Calculated properties

Compound  Symmetry  System  Functional  Remark  Result
triclinic Zr2Mo3WO16  P1  -0.5% biaxial strain in the (001) plane  DFT-PBEsol  -  total energy per atom referenced to zero strain 0.538 meV per atom; mean biaxial stress (tension positive) -1.025 GPa
orthorhombic InGaS3  Cmc2_1  -3% uniaxial strain along [100]  MACE-MPA-0+D3(BJ) (machine-learned potential)  -  total energy per atom referenced to zero strain 6.192 meV per atom; uniaxial stress (tension positive) -3.068 GPa
Hg4ZnSe2Te3  R3m  -2% biaxial strain in the (11-20) plane  DFT-PBEsol  -  total energy per atom referenced to zero strain 5.193 meV per atom; mean biaxial stress (tension positive) -1.391 GPa
tetragonal silver indium telluride  I-42d  -0.8% biaxial strain in the (100) plane  DFT-PBEsol  -  total energy per atom referenced to zero strain 0.560 meV per atom; mean biaxial stress (tension positive) -0.341 GPa
trigonal TaV2SiC4  P3m1  -2% biaxial strain in the (10-10) plane  PET-OMat-S (machine-learned potential)  -  total energy per atom referenced to zero strain 9.416 meV per atom; mean biaxial stress (tension positive) -6.342 GPa
orthorhombic TiNb11  Cmmm  -3% uniaxial strain along [100]  HISS  doubtful: the k-mesh, or the interpolation on it, may be too coarse  total energy per atom referenced to zero strain 4.215 meV per atom; uniaxial stress (tension positive) -0.111 GPa
orthorhombic Na2Pd3O4  Immm  -2% uniaxial strain along [001]  optPBE-vdW  -  total energy per atom referenced to zero strain 1.925 meV per atom; uniaxial stress (tension positive) -2.277 GPa
CaBe2Ge2-type YIr2Si2  -  +1.2% uniaxial strain along [001]  PET-OMat-S (machine-learned potential)  -  total energy per atom referenced to zero strain 1.319 meV per atom; uniaxial stress (tension positive) 2.040 GPa